| Formula | Symmetry | Method | Result |
|---|---|---|---|
| Y₂O₂Te | C2/c | DFT (r2SCAN) | cell volume (Z = 4) 388.4 Å³ |
| AlGeTaO6 | P42nm | DFT (PBEsol) | cell volume 180.5 Å³; number of atoms in the cell 18 |
| Sr₂Rh₃Ir₂B₄ | Fmmm | DFT (r2SCAN) | cell volume 631.4 Å³; number of formula units Z 4; volume per atom 14.35 Å³ |
| Mn₃FeCoGe₃ | P6₃22 | MACE-MPA-0 (machine-learned potential) | cell volume 208.7 Å³; number of atoms in the cell 16; volume per atom 13.04 Å³ |
| PtO | Fm-3m | DFT (r2SCAN) | cell volume (Z = 4) 96.23 Å³; volume per atom 12.03 Å³ |
| NaAgGeO3 | Pmm2 | DFT (PBE) | cell volume (12 atoms) 178.6 Å³ |
| Ag₂TiWS₆ | R3 | DFT (PBE) | cell volume (hexagonal axes, 30 atoms) 596.1 Å³; volume per atom 19.87 Å³ |
| Ba2CePaO6 | Fm-3m | DFT (r2SCAN) | cell volume (40 atoms) 725.6 Å³ |
| CsInNb2O7 | P4/mmm | MACE-MPA-0 (machine-learned potential) | cell volume 180.1 Å³; number of atoms in the cell 11 |
| Co | Fm-3m | DFT (r2SCAN) | cell volume (4 atoms) 43.40 Å³; volume per atom 10.85 Å³ |
| BaSrZrTiO₆ | Pmmm | rigid-ion Morse (force field) | cell volume 134.9 Å³; number of formula units Z 1 |
| SrMg2Al2N4 | Cm | DFT (r2SCAN) | cell volume 221.6 Å³; number of atoms in the cell 18 |
| Sc₂TaRu₃Si₃ | Amm2 | PET-MAD-S 1.6 (machine-learned potential) | cell volume 271.2 Å³; number of atoms in the cell 18 |
| Na₂ZnSnS₄ | I4̄ | DFT (r2SCAN) | cell volume (Z = 2) 393.0 Å³ |
| Ge₃SeTe₂ | C2/m | DFT (r2SCAN) | cell volume (24 atoms) 602.0 Å³ |
| SnSi₅N₈ | Pm | hybrid DFT (HSE06) | cell volume 157.4 Å³; number of formula units Z 1; volume per atom 11.25 Å³ |
| AuBiW₂O₈ | I4̄ | WC | cell volume (Z = 2) 324.2 Å³ |
| rock-salt LiH | - | DFT (PBE) | cell volume (Z = 4) 64.34 Å³; volume per atom 8.043 Å³ |
| NaZnAlN₂ | P2/m | DFT (r2SCAN) | cell volume (10 atoms) 118.4 Å³ |
| GdFeNi4 | P-6m2 | DFT (r2SCAN) | cell volume (Z = 1) 82.50 Å³ |
| Mg₂BeZn₃Te₆ | P3m1 | r2SCAN+SOC | cell volume 351.3 Å³; number of formula units Z 1 |
| TiMnNi₂Ga₂ | P6₃/mmc | DFT (r2SCAN) | cell volume 157.9 Å³; number of atoms in the cell 12 |
| NaCl-type SnSe | - | r2SCAN+rVV10 | cell volume (Z = 4) 213.8 Å³ |
| NbWTiO9 | P3m1 | PET-OMat-S (machine-learned potential) | cell volume (12 atoms) 179.8 Å³; volume per atom 14.99 Å³ |